{"formula": "AlB2-type BaGa₂", "xc": "r²SCAN", "strongest Raman line [cm-1]": 191}
{"formula": "low-pressure magnesium boron nitride", "xc": "r²SCAN", "strongest Raman line [cm-1]": 1072, "strongest Raman line percent of area": 62, "strongest Raman line efficiency [×10⁻⁹ per cm per sr]": 450, "total Raman efficiency [×10⁻⁹ per cm per sr]": 720, "mean electronic permittivity": 3.84}
{"formula": "ε-gallium selenide", "measured": "electronic permittivity = 7.3 (ε, single crystal, in the basal plane, 298 K, near 1 um, interference fringes)", "xc": "r2SCAN+rVV10 and r2SCAN", "strongest Raman line [cm-1]": 135, "strongest Raman line percent of area": 75, "strongest Raman line efficiency [×10⁻⁹ per cm per sr]": 4100, "total Raman efficiency [×10⁻⁹ per cm per sr]": 5400, "mean electronic permittivity": 6.86}
{"formula": "pyrochlore indium germanate", "xc": "r²SCAN", "strongest Raman line [cm-1]": 303, "strongest Raman line percent of area": 65, "strongest Raman line efficiency [×10⁻⁹ per cm per sr]": 58, "total Raman efficiency [×10⁻⁹ per cm per sr]": 90, "mean electronic permittivity": 4.29}
{"formula": "Sc11Nb3O24", "sg": "P1", "xc": "r²SCAN", "strongest Raman line [cm-1]": 753, "strongest Raman line percent of area": 5, "strongest Raman line efficiency [×10⁻⁹ per cm per sr]": 53, "total Raman efficiency [×10⁻⁹ per cm per sr]": 1100, "mean electronic permittivity": 4.84}
{"formula": "tetragonal AlCuGeS₄", "sg": "I4̄", "xc": "r²SCAN", "strongest Raman line [cm-1]": 316, "strongest Raman line percent of area": 27, "strongest Raman line efficiency [×10⁻⁹ per cm per sr]": 1900, "total Raman efficiency [×10⁻⁹ per cm per sr]": 7200, "mean electronic permittivity": 6.12}
{"formula": "orthorhombic AlGaO₃", "sg": "Pna2₁", "xc": "r²SCAN", "strongest Raman line [cm-1]": 715, "strongest Raman line percent of area": 10, "strongest Raman line efficiency [×10⁻⁹ per cm per sr]": 9.4, "total Raman efficiency [×10⁻⁹ per cm per sr]": 93, "mean electronic permittivity": 3.43}
{"formula": "BaGeO3", "sg": "P212121", "xc": "r²SCAN", "strongest Raman line [cm-1]": 787, "strongest Raman line percent of area": 27, "strongest Raman line efficiency [×10⁻⁹ per cm per sr]": 93, "total Raman efficiency [×10⁻⁹ per cm per sr]": 340, "mean electronic permittivity": 3.07}
{"formula": "tetragonal AlBCu₂Se₄", "sg": "I4̄", "xc": "r²SCAN", "strongest Raman line [cm-1]": 200, "strongest Raman line percent of area": 41, "strongest Raman line efficiency [×10⁻⁹ per cm per sr]": 1300, "total Raman efficiency [×10⁻⁹ per cm per sr]": 3300, "mean electronic permittivity": 7.82}
{"formula": "orthorhombic AlAs₃Ca₃", "sg": "Pnma", "xc": "r²SCAN", "strongest Raman line [cm-1]": 352, "strongest Raman line percent of area": 23, "strongest Raman line efficiency [×10⁻⁹ per cm per sr]": 940, "total Raman efficiency [×10⁻⁹ per cm per sr]": 4100, "mean electronic permittivity": 8.44}
{"formula": "tetragonal Al₂CS", "sg": "P4̄m2", "xc": "r²SCAN", "strongest Raman line [cm-1]": 237, "strongest Raman line percent of area": 52, "strongest Raman line efficiency [×10⁻⁹ per cm per sr]": 110, "total Raman efficiency [×10⁻⁹ per cm per sr]": 200, "mean electronic permittivity": 6.27}
{"formula": "orthorhombic GaLaOS₂", "sg": "Pbcm", "xc": "r²SCAN", "strongest Raman line [cm-1]": 353, "strongest Raman line percent of area": 16, "strongest Raman line efficiency [×10⁻⁹ per cm per sr]": 280, "total Raman efficiency [×10⁻⁹ per cm per sr]": 1700, "mean electronic permittivity": 6.25}